{"compound": "rhombohedral CaCoNi2Ga4", "space_group": "R-3m, #166", "system": "(10-10) in-plane biaxial strain of -1.5%", "method": "DFT (r2SCAN)", "E_strain [meV/atom]": 3.512, "average in-plane stress (tensile positive) [GPa]": -2.060}
{"compound": "monoclinic ScV2O6", "space_group": "Cm, #8", "method": "r²SCAN+U", "bulk modulus K [GPa]": 136}
{"compound": "orthorhombic Fe3Ga", "space_group": "Immm, #71", "system": "+1% uniaxial strain parallel to [010]", "method": "PET-OMat-S (machine-learned potential)", "lowest ω_opt(Γ) (< 0 if imaginary) [1/cm]": 142.9}
{"compound": "cubic Ga4Sb3As", "space_group": "P-43m, #215", "system": "Sb monovacancy (VSb)", "method": "hybrid DFT (HSE06)", "remark": "further charges may be stable", "(1+/1-) CTL above the VBM [eV]": 0.36, "(1+/1-) CTL below the CBM [eV]": 0.11}